| compound | space group | system | method | remark | result |
|---|---|---|---|---|---|
| CsBS3O11 | P21/c | - | r2SCAN | - | m*h,b 49 m₀ |
| RbFe2F6 | Pnma | - | r²SCAN+U shifted to the HSE06 gap | - | calculated E_onset − Eg 0.00 eV; direct-transition absorption onset at α = 10 × 10⁴ cm⁻¹ 2.73 eV; α_dir(589 nm) 0.00 per μm; ideal solar cell efficiency for a 0.5 μm thick absorber with direct absorption only 8.0 % |
| Cs6SnO | C2/m | - | r²SCAN+rVV10 | - | sliding energy barrier 1.24 meV/Å²; interlayer sliding barrier (at the harder gap if there are two) 1.24 meV/Å² |
| Nb2Se3 contact on 6H-SiC (0001) | - | - | r²SCAN with HSE06 band edges | this method failed its lab check | Schottky barrier Φn 0.33 eV; Schottky barrier Φp 2.58 eV |
| Co2Ga | I4/mmm | - | r2SCAN | - | compression modulus 161 GPa |
| Hg(ClO3)(OH) | Pbcm | - | HSE06 | - | calculated smallest direct band-gap energy Eg,dir 4.54 eV; calculated SOC-corrected band gap 4.40 eV; calculated spin-orbit-corrected direct band-gap energy 4.53 eV |
| CdMoTeO6 | P-421m | N(O) defect, 4e (0.28, 0.78, 0.79) | HSE06 | further charges may be stable | (3+/−) level relative to the valence band maximum 1.51 eV; (3+/−) level's depth below the conduction band minimum 2.82 eV |
| C9H12LiNO3 | P-1 | - | HSE06 | - | calculated smallest direct band-gap energy Eg,dir 4.80 eV; calculated SOC-corrected band gap 4.77 eV |
| Ba4YCo3O12 | Cm | - | HSE06 | - | calculated smallest direct band-gap energy Eg,dir 1.73 eV |
| CsTl2F3 | Pmc21 | - | HSE06 | - | calculated band gap Eg 3.23 eV |
| BeCu2SnSeS3 | P1 | - | WC | - | calculated lowest direct band-gap energy E_dir 0.421 eV |
| TaAlCu4 | F-43m | - | MACE-MPA-0 (machine-learned potential) | - | formation energy from the elements 0.04 eV per atom |
| Mg3TiNi2 | Fd-3m | - | r2SCAN | - | superconducting critical temperature Tc at μ* = 0.10 0.00 K; superconducting critical temperature Tc at μ* = 0.16 0.00 K |
| SrNi2Ir | R-3m | - | r2SCAN | - | interband ε2 at 3 eV 9.8; interband ε2 at 5 eV 4.9 |
| Mg2Y3Al | P-3m1 | - | WC | - | wavenumber of the lowest-lying optical phonon at the Brillouin zone centre (negative if imaginary) 91.30 1/cm |
| CsLiDy2S4 | Cmcm | - | HSE06 | 4f levels left out | calculated smallest direct band-gap energy Eg,dir 2.89 eV |